Computed values

DFT (r2SCAN) gives W4Ru5Ag (C2/m) a volume of the unit cell of 294.9 Å³ and a number of formula units Z of 2.